DFT results

formula & symmetry & system & method & remark & result \\
\hline
Ca2MoO4 & Pbca, orthorhombic & - & r2SCAN+U & - & isochoric heat capacity CV at T = 50 K 16.1 J/(mol K); isochoric heat capacity CV at T = 100 K 56.0 J/(mol K); isochoric heat capacity CV at T = 200 K 112.7 J/(mol K); isochoric heat capacity CV at T = 298 K 139.3 J/(mol K); isochoric heat capacity CV at T = 600 K 164.5 J/(mol K); isochoric heat capacity CV at T = 1000 K 170.8 J/(mol K) \\
TiNiSi4 & R-3m, rhombohedral & +0.75% uniaxial strain along [11-20] & PBEsol+DMFT & - & electronic specific-heat coefficient γ 5.586 mJ/(mol K²) \\
Ti2Fe2Ir2ZnSi & P4mm, tetragonal & - & r2SCAN, harmonic, at constant volume & - & isochoric heat capacity at 298 K from r2SCAN harmonic lattice dynamics 178.4 J/(mol K) \\
Ti6Fe5Co & Cmmm & - & DFT-r2SCAN & - & E above hull 9 meV per atom; E_coh 4.93 eV per atom; total DOS at the Fermi energy 0.37 per eV per atom; unrenormalized Sommerfeld coefficient γ0 10.4 mJ/(mol K²); calculated density 6.72 g/cm³ \\
amorphous Hf50Zr34Al16 oxynitride with 23% N & - & - & r2SCAN+rVV10 & a learned potential made the glass & vibrational entropy (300 K) 2.27 k_B per atom; zero-point vibrational energy (ZPVE) 71.1 meV per atom \\
MgYLuNi9 & R3m, rhombohedral & - & PBEsol+DMFT & - & electronic specific-heat coefficient γ 69.59 mJ/(mol K²) \\
Hf3Ti3CoSb2 & P-62m, hexagonal & - & PBEsol+DMFT & - & electronic specific-heat coefficient γ 17.370 mJ/(mol K²) \\
CaAgSi2 & Cmcm, orthorhombic & - & a learned potential, harmonic, at constant volume, on a structure that the potential relaxed and DFT didn't & - & harmonic vibrational heat capacity at T = 298 K using a machine-learning force field (MLFF) 91.2 J/(mol K) \\
Ca2Au5Zn5 & Pmmm & - & DFT-r2SCAN & - & E above hull 17 meV per atom; E_coh 2.88 eV per atom; total DOS at the Fermi energy 0.37 per eV per atom; unrenormalized Sommerfeld coefficient γ0 10.6 mJ/(mol K²); calculated density 10.32 g/cm³; formation energy with SOC -0.504 eV per atom \\
amorphous Ta82Si18 oxide & - & - & r2SCAN+rVV10 & a learned potential made the glass & vibrational entropy (300 K) 2.36 k_B per atom; zero-point vibrational energy (ZPVE) 76.8 meV per atom \\
BaB2Se4 & Cc & - & r2SCAN+rVV10 & - & isochoric heat capacity CV at T = 50 K 57.4 J/(mol K); isochoric heat capacity CV at T = 100 K 95.2 J/(mol K); isochoric heat capacity CV at T = 200 K 128.1 J/(mol K); isochoric heat capacity CV at T = 298 K 145.6 J/(mol K); isochoric heat capacity CV at T = 600 K 165.2 J/(mol K); isochoric heat capacity CV at T = 1000 K 170.8 J/(mol K) \\
CrB-type vanadium monoboride (VB) & Cmcm, orthorhombic & - & PBEsol+DMFT & - & electronic specific-heat coefficient γ 1.784 mJ/(mol K²) \\